| Formula | Space group | Method | Result |
|---|---|---|---|
| yttrium indium oxide YInO3 | R32 | MACE-MPA-0+D3(BJ) (machine-learned potential) | volume of the conventional unit cell (hexagonal axes, 30 atoms) 418.6 Å³ |
| copper silicide Cu4Si | I4/m | r²SCAN+SOC | cell volume V 115.5 Å³; number of formula units Z 2 |
| hafnium zirconium titanium nitride Hf2ZrTiN4 | P-6m2 | AM05 | cell volume 87.49 Å³; number of formula units Z 1 |
| intermetallic MgPt2Cu | P4/mmm | DFT (PBE) | unit cell volume (4 atoms) 59.12 Å³ |
| TiW2TaC4 | P2/m | PET-OMat-S (machine-learned potential) | volume of the unit cell (8 atoms) 84.79 Å³ |
| barium palladium antimonide BaPd2Sb2 | I4/mmm | MS-B86bl | conventional cell volume 248.5 Å³; number of atoms in the cell 10 |
| silver molybdenum chloride Ag2MoCl6 | P-1 | r²SCAN+U+rVV10 | unit cell volume 207.1 Å³; number of atoms in the cell 9 |
| lithium strontium antimonide LiSrSb | Pnma | r²SCAN+rVV10 | cell volume V 326.2 Å³; number of formula units Z 4 |
| TiSi | Cmmm | DFT (PBE) | cell volume V (4 atoms) 58.58 Å³ |
| monoclinic LaS2 | - | vdW-DF-cx | unit cell volume (12 atoms) 268.7 Å³ |
| cobalt ruthenium nickel silicide CoRu3Ni2Si3 | I-4m2 | DFT (PBEsol) | unit cell volume (18 atoms) 242.6 Å³ |
| Si(NH3)2F4·2NH3 | Cmce | r²SCAN+rVV10 | conventional cell volume 714.8 Å³; number of atoms in the cell 84 |
| ThIrSn | P-62m | r2SCAN meta-GGA | volume of the unit cell 204.3 Å³; number of atoms in the cell 9; volume per atom 22.70 Å³ |
| ordered Ga0.5Al0.5P | Pmm2 | r²SCAN+D3(BJ)-ATM | unit cell volume (12 atoms) 242.5 Å³ |
| intermetallic CeNi2In | Fm-3m | r2SCAN meta-GGA | volume of the conventional unit cell (Z = 4) 280.1 Å³ |
| Mn2Fe5Co | R3m | DFT (PBEsol) | conventional cell volume (hexagonal axes, 24 atoms) 239.6 Å³; volume per atom 9.983 Å³ |
| CdI2-type SnSe2 | - | PET-MAD-S 1.6+D3(BJ) (machine-learned potential) | unit cell volume 78.28 Å³; number of atoms in the cell 3 |
| lead tin oxide PbSnO3 | I4/m | DFT (PBEsol) | unit cell volume (40 atoms) 680.6 Å³ |
| SnVO4 | Cmmm | r2SCAN meta-GGA | conventional cell volume 131.0 Å³; number of formula units Z 2; volume per atom 10.92 Å³ |
| lanthanum zinc rhodium germanide LaZnRhGe2 | I-4m2 | PET-OMat-S (machine-learned potential) | unit cell volume 192.6 Å³; number of atoms in the cell 10 |
| Al2AsSb | P-4m2 | rSCAN | cell volume 104.3 Å³; number of formula units Z 1 |
| intermetallic TmHg3 | P63/mmc | r2SCAN meta-GGA | cell volume V (Z = 2) 181.5 Å³ |
| intermetallic La2Pt3ZnSn4 | P-4m2 | r2SCAN meta-GGA | cell volume V 227.8 Å³; number of atoms in the cell 10; volume per atom 22.79 Å³ |
| Pd9NiSb2 | P4/mmm | DFT (PBEsol) | cell volume (12 atoms) 181.4 Å³ |
| rubidium oxide RbO | P-62m | DFT (PBEsol) | unit-cell volume (12 atoms) 247.2 Å³; volume per atom 20.60 Å³ |
| Nb6C | P-31m | DFT-LDA | cell volume V (7 atoms) 114.2 Å³ |
| intermetallic Sc4CuAu2Ga | R-3m | r2SCAN meta-GGA | cell volume V (hexagonal axes) 448.8 Å³; number of formula units Z 3; volume per atom 18.70 Å³ |
| ordered Ba0.2Sr0.8S | P4/mmm | r²SCANh | unit cell volume (40 atoms) 1150 Å³ |
| rock-salt AgCl | Fm-3m | DFT (PBE) | volume of the conventional unit cell (8 atoms) 178.3 Å³ |
| Cs2CdPbF6 | Fm-3m | PBEsol+D3 | unit cell volume 783.0 Å³; number of formula units Z 4; volume per atom 19.58 Å³ |
| Cd3SSeTe | Cm | DFT (PBE) | unit cell volume (24 atoms) 733.0 Å³; volume per atom 30.54 Å³ |
| NbMoReWS8 | Pmm2 | r²SCAN+D3(BJ) | volume of the conventional unit cell 214.9 Å³; number of formula units Z 1; volume per atom 17.91 Å³ |